{"compound": "La2Au4Al3Si", "space_group": "No. 115", "system": "Zn_Au (site 1 of 3), 1 in 16", "method": "WC", "DOS within ~0.4 eV of EF [states/eV per atom]": 0.490}
{"compound": "WMo2Mn5B2", "space_group": "No. 127", "method": "r2SCAN", "W 5d partial density of states at the Fermi level per eV per W atom": 0.43, "Mo 4d partial density of states at the Fermi level per eV per Mo atom": 0.82, "Mn 3d partial density of states at the Fermi level per eV per Mn atom": 0.69, "B 2p partial density of states at the Fermi level per eV per B atom": 0.20}
{"compound": "KEuFeH6", "space_group": "No. 216", "method": "r2SCAN", "number of electrons in occupied 3d states per Fe atom": 6.8, "barycentre of the filled part of the Fe 3d band referenced to the valence band edge Ev [eV]": -2.20, "number of electrons in occupied 1s states per H atom": 1.2, "barycentre of the filled part of the H 1s band referenced to the valence band edge Ev [eV]": -3.96}
{"compound": "MgCo4(P2O7)4", "space_group": "P1", "method": "r2SCAN+U", "magnetization [T]": 0.050}
{"compound": "Pd4CuZn5", "space_group": "No. 123", "method": "r2SCAN", "number of electrons in occupied 4d states per Pd atom": 9.6, "Pd 4d-band center vs. EF (occupied states) [eV]": -3.37, "number of electrons in occupied 3d states per Cu atom": 9.8, "Cu 3d-band center vs. EF (occupied states) [eV]": -3.43, "number of electrons in occupied 3d states per Zn atom": 10, "Zn 3d-band center vs. EF (occupied states) [eV]": -7.57}
{"compound": "Rb3TiF7", "space_group": "No. 127", "method": "r2SCAN", "electron effective mass mn* (density of states) [mₑ]": 42, "effective density of states for electrons at T = 300 K [cm^-3]": 6.9e+21, "ΔE to next CB [eV]": 0.00, "effective mass of a hole (m*h) [mₑ]": 5.8, "valence-band density-of-states effective mass [mₑ]": 22, "hole effective density of states (Nv) at 300 K [cm^-3]": 2.5e+21}
{"compound": "Cs2CaCl4", "space_group": "No. 139", "method": "r2SCAN+rVV10", "Vzz(Cs) [×10²¹ V/m²]": -2.33, "η of the EFG at Cs": 0.00, "absolute value of the nuclear quadrupole coupling constant of cesium [MHz]": 0.193, "position of the highest-frequency peak in the cesium NQR spectrum [MHz]": 0.041, "Vzz(Ca) [×10²¹ V/m²]": -0.38, "η of the EFG at Ca": 0.00}
{"compound": "AgZn5", "space_group": "No. 189", "method": "RPA@r2SCAN", "enthalpy of formation [eV/atom]": -0.1}